compound  space group  theory  result
Mo2S3Se  C2/m  PET-OMat-S+D3(BJ) (machine-learned potential)  cell volume V 434.0 Å³; number of formula units Z 4
Hg2OCl  C2/c  DFT (PBE)  unit cell volume (Z = 8) 701.1 Å³; volume per atom 21.91 Å³
Mn2CrMo2O12  Pbcn  DFT (r2SCAN)  unit-cell volume (68 atoms) 1051 Å³
Ca4HfN4  P-1  DFT (r2SCAN)  cell volume (18 atoms) 301.9 Å³
Sr2LaN2Cl  P-3m1  DFT (r2SCAN)  conventional cell volume 128.3 Å³; number of formula units Z 1
La6CuAgAl6Si4  P-62m  PET-MAD-S 1.6 (machine-learned potential)  unit cell volume 406.0 Å³; number of formula units Z 1
ordered Cd0.2Mg0.8Se0.6Te0.4  Cm  MACE-MPA-0 (machine-learned potential)  unit cell volume (20 atoms) 606.4 Å³
Mg4Au4GaSn3  P-43m  TM  cell volume 255.7 Å³; number of atoms in the cell 12
InSb4Te7  P-3m1  rev-vdW-DF2  cell volume V 386.2 Å³; number of formula units Z 1
Ca2TiSnO6  P4/mmm  DFT (PBEsol)  unit cell volume (Z = 1) 122.0 Å³
ordered In1.5Al0.5NP  Cm  DFT (PBEsol)  unit cell volume 296.1 Å³; number of atoms in the cell 16
HfIrPd  Cmcm  HISS  conventional cell volume (12 atoms) 200.8 Å³